DFT results

InAlN2 in I-42d, no. 122, aluminum vacancy
functional: HSE06
charge-state transition level (3+/2+) referenced to the VBM: 0.86 eV
charge-state transition level (3+/2+) under the CBM: 1.68 eV
charge-state transition level (2+/1+) referenced to the VBM: 1.38 eV
charge-state transition level (2+/1+) under the CBM: 1.15 eV
charge-state transition level (1+/0) referenced to the VBM: 1.81 eV
charge-state transition level (1+/0) under the CBM: 0.73 eV

MgIn2GeO6 in R3, no. 146
functional: r²SCAN
mn* parallel to the (001) plane: 0.26 mₑ
effective mass of electrons along the crystallographic c axis: 0.28 mₑ

Al2GeS in I-42d
functional: r²SCAN
highest principal lattice thermal conductivity (LTC) at 300 K from an r2SCAN phonon BTE calculation: 17.40 W m⁻¹ K⁻¹

cubic BN, magnesium-on-boron substitution
functional: HSE06
total magnetization for charge state q = +1: 2 Bohr magnetons
total magnetization for charge state q = 0: 1 Bohr magnetons
total magnetization for charge state q = -1: 0 Bohr magnetons

Y2Au4In3 in P-3m1, no. 164
functional: r²SCAN
average Bader charge of Y: 1.76 e
average Bader charge of Au: -1.07 e
average Bader charge of In: 0.26 e

Tl3Ga3S3Te2Se in P31m, no. 157
functional: r²SCAN
remark: doubtful: it includes the strain energy of another functional's geometry
formation energy: -0.3 eV/atom

Pt3AgZn2 in P4/mmm, no. 123, (001) facet, top layer Ag, then Pt
functional: r²SCAN
work function: 4.4 eV

Y3Al3Ti2O12 in Ia-3d, no. 230
functional: r²SCAN
computed Eg: 0.8 eV

GaSiTe3 in P-31m, no. 162
functional: r2SCAN + spin-orbit coupling
remark: The undoped crystal's own electrons and holes change the coefficient by 10 μV/K or more up to 10¹⁸ per cm³ at 300 K, up to 10¹⁹ at 600 K and up to 10²⁰ at 900 K, and the second set's often at heavier doping and lower temperature too. Those values, of which some even have their sign reversed, hang on the gap, and on giving electrons and holes the same relaxation time. r2SCAN usually makes a gap too narrow. HSE06 gives these bands a gap of 0.42 eV
intrinsic σ/τ at 300 K: 0.087 ×10¹⁸ per Ω m s
intrinsic σ/τ at 600 K: 1.2 ×10¹⁸ per Ω m s
intrinsic σ/τ at 900 K: 4.0 ×10¹⁸ per Ω m s

Y2FePdC in P4/mmm, no. 123
functional: r²SCAN
L* value: 75
a* coordinate in CIELAB color space: -2
CIELAB b* (+ yellow, − blue): 7
C* value in CIELAB color space: 7

MgPtIn4 in I4/mcm, no. 140
functional: MACE-MPA-0 (machine-learned potential)
remark: without LO-TO splitting
top zone-centre optical mode: 261 1/cm

ZrInBi in P4/nmm, no. 129
functional: r2SCAN+rVV10
abs(CQ) for In: 132 MHz
maximum indium nuclear quadrupole resonance (NQR) frequency: 22.0 MHz
bismuth electric field gradient (Vzz): 15.0 ×10²¹ V/m²
asymmetry parameter η of the Bi EFG tensor: 0.00
abs(CQ) for Bi: 153 MHz
maximum bismuth nuclear quadrupole resonance (NQR) frequency: 25.6 MHz

Li5Zn2Ni3In5O15 in Imm2
functional: r²SCAN
net magnetization: 0.0 μB/atom

FePdNi in I4mm, no. 107
functional: AM05
remark: doubtful: it includes the strain energy of another functional's geometry
relative energy vs. the C2/m polymorph: 4.93 meV/atom

Hf2CrSi6 in C222
functional: LDA
average DOS within approximately ±0.2 eV of the Fermi level: 0.322 states/eV per atom

NbRu3 in P6_3/mmc, no. 194
functional: HSE06
average DOS within approximately ±0.2 eV of the Fermi level: 0.835 states/eV per atom